Formula; Symmetry; Theory; Result
tetragonal La5Ir2Sb; I4/mcm, tetragonal; r²SCAN; "EFG tensor eigenvalue Vzz for Sb -1.17 ×10²¹ V/m²; (Vxx − Vyy)/Vzz at the Sb site 0.00; modulus of the antimony nuclear quadrupole coupling e²Qq/h 15.3 MHz; max. NQR freq. (Sb) 4.60 MHz"
monoclinic Rh3Sn2Sb2; P2_1/c, monoclinic; r²SCAN; "EFG tensor eigenvalue Vzz for Sn 18.0 ×10²¹ V/m²; (Vxx − Vyy)/Vzz at the Sn site 0.46; EFG tensor eigenvalue Vzz for Sb 28.0 ×10²¹ V/m²; (Vxx − Vyy)/Vzz at the Sb site 0.30; modulus of the antimony nuclear quadrupole coupling e²Qq/h 368 MHz; max. NQR freq. (Sb) 108 MHz"
orthorhombic KEuVO4; Cmcm, orthorhombic; r²SCAN; "EFG tensor eigenvalue Vzz for K 2.08 ×10²¹ V/m²; (Vxx − Vyy)/Vzz at the K site 0.89; modulus of the potassium nuclear quadrupole coupling e²Qq/h 3.03 MHz; max. NQR freq. (K) 1.71 MHz; EFG tensor eigenvalue Vzz for Eu 15.2 ×10²¹ V/m²; (Vxx − Vyy)/Vzz at the Eu site 0.18"
orthorhombic HfCoRhPt; Pmmm, orthorhombic; r²SCAN; "EFG tensor eigenvalue Vzz for Co 3.62 ×10²¹ V/m²; (Vxx − Vyy)/Vzz at the Co site 0.29"
triclinic C22H16O; P-1, triclinic; r2SCAN+rVV10; "EFG tensor eigenvalue Vzz for O -17.1 ×10²¹ V/m²; (Vxx − Vyy)/Vzz at the O site 0.14; modulus of the oxygen nuclear quadrupole coupling e²Qq/h 10.6 MHz; max. NQR freq. (O) 3.15 MHz"
orthorhombic BaSrOTe; Cmcm, orthorhombic; r2SCAN+rVV10; "EFG tensor eigenvalue Vzz for Ba -23.4 ×10²¹ V/m²; (Vxx − Vyy)/Vzz at the Ba site 0.57; modulus of the barium nuclear quadrupole coupling e²Qq/h 134 MHz; max. NQR freq. (Ba) 70.4 MHz; EFG tensor eigenvalue Vzz for Sr -18.7 ×10²¹ V/m²; (Vxx − Vyy)/Vzz at the Sr site 0.12"
monoclinic C8H6Br2Cu2N4; P2_1/c, monoclinic; r2SCAN+rVV10; "EFG tensor eigenvalue Vzz for Cu 3.93 ×10²¹ V/m²; (Vxx − Vyy)/Vzz at the Cu site 0.82; modulus of the copper nuclear quadrupole coupling e²Qq/h 20.9 MHz; max. NQR freq. (Cu) 11.5 MHz; EFG tensor eigenvalue Vzz for Br -12.0 ×10²¹ V/m²; (Vxx − Vyy)/Vzz at the Br site 0.30"
monoclinic FeO3; C2/m, monoclinic; r2SCAN+U+rVV10; "EFG tensor eigenvalue Vzz for Fe 8.61 ×10²¹ V/m²; (Vxx − Vyy)/Vzz at the Fe site 0.71"